When (C2SF7)(AsF6) in P21/c, No. 14 is calculated with the Bethe-Salpeter equation for an X-ray absorption spectrum (on r2SCAN's bands) (remark: at one of C's 2 sites), the BSE absorption cross-section at the first C K-edge peak is 5.70 Mb.